Calculated properties

Within DFT (r2SCAN), Bi2InS4F (C2/m) is found to have a calculated V(dE_g/dV) of 3.38 eV and a calculated derivative of the smallest direct gap with respect to ln V of 5.31 eV.